* hexagonal Li3MoBr6 [#189], double counting: following, kelvin: 600: PBEsol+DMFT at 600 K magnetic-ion contribution to the states at the poorer edge of the DMFT gap (0 if there is no gap or a wide band sets it) 73 %
* InCrGeS4 [P2/m]: DFT (r2SCAN) formation enthalpy -0.59 eV/atom
* monoclinic Li3B13N14 [#4]: r2SCANh theoretical electronic band gap 4.55 eV
* NaLaO2, (110) film, about 8 Å thick, with Lu for the outermost La: HSE06@PBE theoretical min. direct gap 3.588 eV